First-principles data

Compound & Symmetry & Case & Theory & Remark & Result \\
\hline
trigonal Cu$_2$AlGaO$_4$ & P-3m1 & 1:1 superlattice & GGA-PBEsol & - & volume per atom 10.4 Å3/atom \\
Hf2IrB2 & P4/mbm & - & r²SCAN & - & 450 nm reflectance 44 %; 550 nm reflectance 50 %; 633 nm reflectance 55 %; 650 nm reflectance 56 % \\
LaMgAu4Al2 & R-3m, rhombohedral & - & r²SCAN & - & shear modulus of elasticity 36.7 GPa; Young's modulus (Y) 97.9 GPa; Poisson ratio (ν) 0.33; calculated density 10.6 g/cm^3; bulk modulus of elasticity 96.8 GPa; universal elastic anisotropy index 0.83 \\
tetragonal Zn$_2$SnTe$_4$ & P-42m & - & HSE06 + spin-orbit coupling & - & undoped electrical conductivity over relaxation time along the a axis at 300 K 0.015 ×10¹⁸ per Ω m s; undoped electrical conductivity over relaxation time along the a axis at 600 K 0.35 ×10¹⁸ per Ω m s; undoped electrical conductivity over relaxation time along the a axis at 900 K 1.4 ×10¹⁸ per Ω m s; undoped electrical conductivity over relaxation time along the c axis at 300 K 0.026 ×10¹⁸ per Ω m s; undoped electrical conductivity over relaxation time along the c axis at 600 K 0.40 ×10¹⁸ per Ω m s; undoped electrical conductivity over relaxation time along the c axis at 900 K 1.4 ×10¹⁸ per Ω m s \\
monoclinic Mg$_2$GeSi$_2$O$_8$ & C2/m & (001) surface plane, d$_{slab}$ = 15.2 Å & optB88-vdW & doubtful: it includes the strain energy of another functional's geometry & surface energy γ 1.91 J/m² \\
orthorhombic BaAg$_2$GeSe$_4$ & I222 & Sb$_{\mathrm{Ge}}$, growth conditions most conducive to defect formation & r²SCAN+rVV10 with HSE06 band edges & - & formation energy (E$_F$ = E$_g$/2) 0.69 eV \\
NaInSiF6 & P312 & - & r²SCAN & - & splitting of the top two valence bands 2.46 eV \\
monoclinic ZnFeAs$_2$O$_7$ & P2$_1$/c & - & r²SCAN+U & - & formation energy from the elements -1.54 eV per atom \\
orthorhombic Ba$_4$AgGe$_3$ & Pmm2 & - & r²SCAN & - & volume per atom 34.4 Å3/atom \\
tetragonal CaCuB$_3$As & I4/mmm & - & r²SCAN & - & formation energy from the elements -0.50 eV per atom \\
Y8CP3S3 & R-3m & - & r²SCAN & - & unscreened plasma frequency 3.29 eV; root mean square (RMS) electron velocity on the Fermi surface 5.30 ×10⁵ m/s; ρ$_{0λ}$ product 25.9 ×10⁻¹⁶ Ω m²; ω$_p$,min 3.29 eV; Drude plasma energy (maximum over directions) 3.30 eV; product of bulk resistivity and mean free path (ρ$_{0λ}$) along the optimal axis 25.7 ×10⁻¹⁶ Ω m² \\
tetragonal Sr$_2$CrPt$_4$Ga$_3$ & P-4m2 & - & r²SCAN & - & Cr 3d electron count per atom (filled states) 5.0; Cr 3d-band center vs. E$_F$ (occupied states) -1.76 eV; Pt 5d electron count per atom (filled states) 9.1; Pt 5d-band center vs. E$_F$ (occupied states) -3.62 eV; Ga 4s electron count per atom (filled states) 1.4; Ga 4s-band center vs. E$_F$ (occupied states) -6.81 eV \\
M-type YTaO$_4$ & - & - & r²SCAN & - & ε$_s$ 18.7 \\
1T-HfTe$_2$ & - & (0001) surface plane, Te termination above Hf & r²SCAN+rVV10 & - & work function 4.89 eV \\
tetragonal TiMnCo$_2$Ir$_2$In$_2$ & P-4m2 & - & r²SCAN & - & optical dielectric constant (real part, 633 nm) 15; imaginary part of the dielectric constant at a wavelength of 633 nm 26 \\
monoclinic La$_6$BiTe$_5$ & C2/m & - & r²SCAN+rVV10 & - & La–Te nearest-neighbor distance 3.24 angstrom; La–Bi nearest-neighbor distance 3.25 angstrom \\